Compound; Space group; Method; Remark; net moment m per formula unit [μB]
MnRb2F5; No. 123; GGA-PBEsol; not the ground state; 4.0
La2ZnNiS5; Pnma; r2SCAN+rVV10; -; 0.00
SnTlO3; No. 221; r2SCAN+rVV10; -; 0.00
Ga4Sc2AuAg2Li3O12; No. 12; r²SCAN; -; 0.00
CuNi5Ru; No. 187; GGA-PBE; another spin order may be lower; 2.23
PdNa2S2; No. 36; r2SCAN+rVV10; -; 0.00
Nb2CoO3; No. 123; GGA-PBEsol; -; 0.00
cubic potassium perchlorate; No. 216; r²SCAN; -; 0.00
BiTeI (bismuth telluroiodide); No. 156; rev-vdW-DF2; -; 0.00
Na5InS4; C2; r²SCAN; -; 0.00
Al7InAs8; No. 216; r²SCAN; -; 0.00
CuMgGa4S8; P1; GGA-PBEsol; the magnetic order is undecided; 0.00